Simulation summary

HgSnSe (space group P3m1) by r2SCAN with spin–orbit coupling (remark: The undoped crystal's own electrons and holes change the coefficient by 10 μV/K or more up to 10²⁰ per cm³ at 300 K, up to 10²¹ at 600 K and up to 10²¹ at 900 K, and the second set's often at heavier doping and lower temperature too. Those values, of which some even have their sign reversed, hang on the overlap, and on giving electrons and holes the same relaxation time. r2SCAN can close a real gap. HSE06 gives these bands no gap) -> undoped thermopower S at 300 K with relaxation time inversely proportional to the DOS -10 μV/K, undoped thermopower S at 600 K with relaxation time inversely proportional to the DOS -7 μV/K, undoped thermopower S at 900 K with relaxation time inversely proportional to the DOS -2 μV/K
NbSrLi₂F₈ (space group I-4, no. 82) by r2SCAN shifted to the HSE06 gap -> long-wavelength refractive index 1.52, high-frequency dielectric constant 2.31, refractive index at a wavelength of 589 nm 1.53, optical anisotropy Δn in the long-wavelength limit 0.018, double refraction for 589 nm light 0.019, νd 75
KCrP2S7 (space group C2), at 300 K by DFT-r2SCAN -> κ-weighted median phonon group velocity for transport along the most conductive direction 1.3 km s⁻¹, median lifetime of heat-carrying phonons along the direction of highest thermal conductivity 1.6 ps
film of hexagonal CdSe (10-10) on rhombohedral MoS₂ (0001) by r2SCAN+rVV10 -> interface separation energy 0.26 J/m^2, minimum distance across the interface d_min 3.34 Å, interface dipole 0.06 eV
InLaS₃ (space group Pnma, no. 62), for T = 600 K by DFT-r2SCAN -> median MFP of heat-carrying phonons 7.5 nm, median group velocity of heat-carrying phonons 2.4 km s⁻¹, median τph (heat carriers) 2.9 ps
ZrAg₂F₈ (space group P-3m1, no. 164) by DFT-r2SCAN -> formation energy relative to the convex hull 124 meV per atom, cohesive energy of the solid 4.12 eV atom⁻¹, ρ_calc 4.60 g/cm³
MgAl2Se4 (space group P-42m), P-42m order by DFT-r2SCAN -> average volume per atom 25.2 Å3/atom
film of DyH₂ (111) on rhombohedral Al₂O₃ (0001) by r2SCAN+rVV10 (remark: this method failed a lab check: work of separation) -> interface separation energy 1.06 J/m^2
Ni2CuSn (space group I4/mmm), +2% biaxial strain in the (001) plane, other dimensions held by DFT-PBEsol -> lowest q = 0 optical phonon frequency ν_opt (minus sign if imaginary) 137.5 cm-1
YSc₂N₃ (space group P2₁/m, no. 11) by DFT-HSE06 -> calculated electronic band gap 0.98 eV
HgCuK₂SiAs₃ (space group Pm, no. 6), (110) slab by r2SCAN+rVV10 -> surface energy γ 0.43 J/m^2
Li₄Cs₂AsSb (space group Pmm2, no. 25) by DFT-PBEsol -> bulk modulus 18 GPa
wurtzstannite ZnCu₂GeS₄, hydrogen in an interstitial position, optimal growth conditions for forming the defect by r2SCAN with HSE06 band edges -> defect formation enthalpy with the Fermi energy at midgap 1.91 eV
C-type Sc₂O₃, defect pair of hydrogen in an interstitial position and substitutional aluminum on the scandium site by DFT-HSE06 -> metastable ε(1+/0) − Ev 5.66 eV, metastable Ec − ε(1+/0) 0.04 eV
Mo₄MgCa₃O₁₆ (space group C2, no. 5) by DFT-PBEsol -> calculated minimum direct energy gap 2.782 eV
a-Sb₄₆Se₅₄ by r2SCAN+rVV10 (remark: a learned potential made the glass) -> volumetric mass density 5.335 g/cm³, Young modulus 19.219 GPa, average CN 2.580, energy of formation from the elements -0.153 eV atom⁻¹
Bi(TeO3)F (space group Pca21) by r2SCAN shifted to the HSE06 gap -> a-axis refractive index at 589 nm 2.22, index of refraction for b-polarized light (589 nm) 2.22, nc(589 nm) 2.13
C (space group Fd-3m, no. 227), defect pair of a substitutional sulfur atom and a substitutional oxygen atom by DFT-r2SCAN (remark: O_C–S_C(-2) has rearranged away from the named sites) -> pairing energy (O_C²⁻ + S_C⁰ ⇌ (O_C–S_C)²⁻, isolated defects minus complex) 5.98 eV
KInCl4 (space group Pnna) by r2SCAN+rVV10 -> mean Bader charge on potassium atoms 0.87 e, mean Bader charge on indium atoms 1.68 e, mean Bader charge on chlorine atoms -0.64 e
Sn₃Pb₂BaTe₆ (space group C2/m, no. 12) by r2SCAN+rVV10 -> mean Ba Bader volume 28.1 Å³, mean Pb Bader volume 28.6 Å³, mean Sn Bader volume 26.4 Å³, mean Te Bader volume 41.7 Å³
VMg₆O₈ (space group Fm-3m, no. 225) by r2SCAN+U -> bulk modulus 150 GPa
film of Al (111) on MoP (10-11) by r2SCAN+rVV10 -> interface separation energy 3.09 J/m^2, minimum distance across the interface d_min 2.48 Å, Φ(Al) − Φ(MoP) -0.287 eV
W₂Y₂O₇ (space group C2/m, no. 12) by r2SCAN+U -> ρ_calc 7.98 g/cm³
Sr₅Ge₂N₆ (space group C2/c, no. 15), missing nitrogen atom, 8f lattice site located at 0.22, 0.07, 0.44 by DFT-HSE06 -> ε(3+/2+) − Ev 0.56 eV, Ec − ε(3+/2+) 1.95 eV, ε(2+/1+) − Ev 0.74 eV, Ec − ε(2+/1+) 1.77 eV, ε(1+/0) − Ev 2.07 eV, Ec − ε(1+/0) 0.44 eV
MnSr₂S₃ (space group Pnma, no. 62) by DFT-r2SCAN -> Sr RMS displacement per axis at 0 K 0.044 Å, Mn RMS displacement per axis at 0 K 0.047 Å, S RMS displacement per axis at 0 K 0.054 Å
Sc₂CuB₄O₁₀ (space group P2₁/c, no. 14) by DFT-HSE06 -> calculated minimum direct energy gap 4.18 eV
TiSc₃O₆ (space group P-1, no. 2) by PBEsol+U -> high-frequency dielectric constant 4.75, ε_ionic 10.5, real part of the refractive index 2.18, Δn 0.017, reflectance R (hν < Eg) 0.137, electronic polarizability αe 15.4 Å³ per formula unit
C₁₂H₂₃PSe (space group P-1, no. 2) by r2SCAN+rVV10 -> formation energy relative to the convex hull 48 meV per atom, cohesive energy of the solid 4.28 eV atom⁻¹, ρ_calc 1.53 g/cm³
AlAg₄La (space group Cmmm, no. 65) by DFT-r2SCAN -> size of the Al NMR quadrupolar coupling CQ 1.69 MHz, Al NQR frequency ν_NQR (highest line) 0.476 MHz
LaOI (space group P4/nmm, no. 129), for T = 600 K by r2SCAN+rVV10 -> 50% quantile of the κL-weighted phonon frequency distribution for a 100 nm grain size 62 cm-1, 90% quantile of the κL-weighted phonon frequency distribution for a 100 nm grain size 339 cm-1
VLi₂Cl₄ (space group Cmmm, no. 65) by r2SCAN+U shifted to the HSE06 gap -> absorption threshold for vertical transitions at α = 1 μm⁻¹ 4.75 eV, calculated E_onset − Eg 0.28 eV, absorption threshold for vertical transitions at α = 10 μm⁻¹ 5.69 eV, direct optical absorption coefficient α at λ = 589 nm 0.00 per μm, ideal PCE at 0.5 μm absorber thickness (direct transitions only) 0.0 %
V₃Sb₂ (space group C2/m, no. 12) by DFT-r2SCAN -> total spin moment (SOC included) 1.95 μB per formula unit